Simulation summary

Crystal  Symmetry  Theory  Result
CdAgCuSiTe4  C2  PET-OMat-S (machine-learned potential)  conventional cell volume 487.3 Å³; number of atoms in the cell 16
intermetallic Co2Pt2Ni3  Cm  SevenNet-l3i5 (machine-learned potential)  cell volume V 171.3 Å³; number of atoms in the cell 14
Na5SiP3  C2/m  r²SCAN  volume of the conventional unit cell 815.4 Å³; number of formula units Z 4
Ta2S5  Pmm2  SevenNet-0 (machine-learned potential)  unit cell volume (Z = 2) 316.4 Å³
intermetallic ZrPd5  Cmmm  EAM (force field)  conventional cell volume (12 atoms) 195.3 Å³
NaH6PO6  P212121  GGA-PBEsol  conventional cell volume (Z = 4) 532.4 Å³
PdNiCu2  R-3m  EAM (force field)  volume of the unit cell (hexagonal axes) 151.0 Å³; number of formula units Z 3
Hg2PbZnSeTe3  Pmm2  GGA-PBEsol  volume of the unit cell (Z = 1) 264.4 Å³; volume per atom 33.05 Å³
NaLa2RuO6  P21/c  r²SCAN  cell volume V 266.4 Å³; number of formula units Z 2
potassium gallium fluoride K2GaF5  P4/mmm  HSE  unit-cell volume 140.4 Å³; number of formula units Z 1; volume per atom 17.55 Å³
Si2GeO6  C2  GGA-PBEsol  unit cell volume 235.5 Å³; number of formula units Z 2
Ni3Cu2Pt  C2/m  SevenNet-0 (machine-learned potential)  cell volume V 143.6 Å³; number of atoms in the cell 12; volume per atom 11.97 Å³